Calculated properties

When the (010) surface of Ca3MgTe4 [Cmmm] is calculated with r2SCAN, the surface formation energy is 0.33 J m-2. When the (01-12) surface of AuSiP [R3m] is calculated with r²SCAN+rVV10 (remark: may be polar), the surface formation energy is 1.22 J m-2. When the (10-11) surface of ZrCoIn [P-62m] is calculated with r2SCAN, the surface formation energy is 1.75 J m-2. We ran r²SCAN+U on a (10-11)-oriented PtHfTiO₆ surface [#149] and found that its surface formation energy is 1.41 J m-2.